crystal; space group; functional; remark; result
HfNb3CN3; P3m1; SevenNet-l3i5 (machine-learned potential); -; unit cell volume (8 atoms) 91.17 Å³
NbPt2Se6; P-3m1; rev-vdW-DF2; -; unit cell volume (9 atoms) 194.4 Å³
YIn2Cu3O6; C2/m; DFT (PBEsol); -; "unit cell volume 340.3 Å³; number of atoms in the cell 24; volume per atom 14.18 Å³"
AuGaO2; P63/mmc; DFT (PBEsol); -; "unit cell volume 95.85 Å³; number of atoms in the cell 8; volume per atom 11.98 Å³"
NbBO4; I41/amd; DFT (r2SCAN); -; "unit cell volume (24 atoms) 213.1 Å³; volume per atom 8.880 Å³"
SrCuO4; P-1; MACE-MPA-0 (machine-learned potential); doubtful: it relaxed to a cell whose proportions differ from the given one's by over 8%; "unit cell volume 169.2 Å³; number of formula units Z 2"
Ca2GaSi3; Pmm2; HISS+SOC; -; unit cell volume (6 atoms) 124.9 Å³
Ag2HgGeS4; Pc; hybrid DFT (HSE06); -; unit cell volume (Z = 2) 374.9 Å³
ZrTiFe4Zn40; F-43m; hybrid DFT (HSE06); -; "unit cell volume 2651 Å³; number of formula units Z 4"
BeP2N4 (beryllium phosphorus nitride); I-42d; DFT (PBE); -; unit cell volume (Z = 4) 243.3 Å³
diaspore (AlO(OH)); Pnma; BLYP; -; "unit cell volume (16 atoms) 124.8 Å³; volume per atom 7.800 Å³"
Y2TiCu6; P6/mmm; DFT (PBEsol); -; "unit cell volume 142.5 Å³; number of formula units Z 1; volume per atom 15.84 Å³"
B2 ScCu; Pm-3m; PET-OMAD-S (machine-learned potential); -; unit cell volume (Z = 1) 33.06 Å³
Zn2ZrTiTe6; C2/m; r2SCAN+rVV10; -; "unit cell volume 605.8 Å³; number of atoms in the cell 20"
KTaAs2; I-42d; hybrid DFT (HSE06); -; "unit cell volume 546.1 Å³; number of atoms in the cell 16"
SrPtSiGe2; Fmm2; hybrid DFT (HSE06); -; "unit cell volume 394.8 Å³; number of atoms in the cell 20; volume per atom 19.74 Å³"
CrGe3; Pmma; DFT (r2SCAN); -; unit cell volume (32 atoms) 640.0 Å³
Pd6In3Ti2Ga; Cmmm; r2SCAN+SOC; -; "unit cell volume 393.1 Å³; number of formula units Z 2"
LaYV2O8; I-4; optB86b-vdW; -; unit cell volume (Z = 2) 302.8 Å³
TaNbCr4; F-43m; DFT (r2SCAN); -; "unit cell volume 329.0 Å³; number of formula units Z 4; volume per atom 13.71 Å³"
Zr2Ge; I4/mcm; DFT (r2SCAN); -; "unit cell volume (12 atoms) 240.5 Å³; volume per atom 20.04 Å³"
MnP-type IrSi; Pnma; DFT (PBE); -; "unit cell volume 115.1 Å³; number of atoms in the cell 8"
As2WTe3; P-3m1; DFT (LDA); -; unit cell volume (Z = 2) 289.7 Å³
RhMn; Pm-3m; MACE-MPA-0 (machine-learned potential); -; "unit cell volume (2 atoms) 28.30 Å³; volume per atom 14.15 Å³"